First-principles data

Task: estimate the r²SCAN with HSE06 band edges result for a carbon atom occupying an oxygen lattice site (C_O) in orthorhombic As2O5 (4a site at (0.21, 0.22, 0.25)) (remark: further charges may be stable).
Answer: (2-/0) transition level above the valence band 3.13 eV and (2-/0) transition level below the conduction band 0.64 eV

Q: What does r²SCAN+rVV10 give for triclinic VN3S2Br2 [P-1]?
A: The Pugh ratio (K/G) is 2.22, the longitudinal wave velocity is 2.93 km s⁻¹, the transverse wave speed cT is 1.55 km s⁻¹, the Debye-averaged speed of sound is 1.74 km s⁻¹, the Debye temp. is 189 K and the κph,min is 0.45 W m-1 K-1.

Q: What does r²SCAN give for TaSn2 on GaAs(110)?
A: The interface energy is 0.81 J/m^2.

Task: estimate the r²SCAN result for orthorhombic Ba3Au2Al3 [Cmcm].
Answer: imaginary part of the interband dielectric function at 0.5 eV 60, imaginary part of the interband dielectric function at 0.75 eV 40, imaginary part of the interband dielectric function at 1 eV 28, imaginary part of the interband dielectric function at 1.25 eV 19, imaginary part of the interband dielectric function at 1.5 eV 14 and imaginary part of the interband dielectric function at 2 eV 10

Task: estimate the r²SCAN+U result for rhombohedral Sr2Eu(AsO4)2 [R-3m].
Answer: average spin moment per Eu atom including induced moments 6.99 Bohr magnetons

Q: What does r²SCAN give for monoclinic Pt3Si4 [C2/m] (remark: has imaginary modes)?
A: The most negative phonon frequency is -38 1/cm and the frequency of the highest phonon mode is 432 1/cm.

Task: estimate the r²SCAN+rVV10 with HSE06 band edges result for a hydrogen interstitial (H_i) in monoclinic CaB5O8(OH)·H2O [P21/c] (at the defect's most favorable μ limit).
Answer: defect formation energy at the valence band maximum (q = +1) -2.48 eV and defect formation energy at the valence band maximum (q = -1) 5.85 eV

Q: What does HSE06 + SOC give for electrons in chalcopyrite CuInS2 [I-42d]?
A: The Seebeck coefficient at 600 K and a carrier concentration of 1e+18 cm⁻³ is -343 μV/K, the Seebeck coefficient at 600 K and a carrier concentration of 1e+19 cm⁻³ is -163 μV/K and the Seebeck coefficient at 600 K and a carrier concentration of 1e+20 cm⁻³ is -53 μV/K.